First-principles data

Within r2SCAN, Sn₂Nb₃Ta₃ (space group Pmm2) is found to have a DOS at EF with SOC of 1.09 per eV per atom.

Ba2PtSi (space group Amm2) was studied in r2SCAN, where its DOS at EF with SOC equals 0.48 per eV per atom.

BiTi₂S (space group R3̄m) was studied in r2SCAN, where its DOS at EF with SOC equals 0.81 per eV per atom.

PtRhTa₂ (space group Cmmm) was studied in r2SCAN, where its DOS at EF with SOC equals 0.63 per eV per atom and its spin-orbit-corrected cohesive energy E_coh equals 6.96 eV per atom.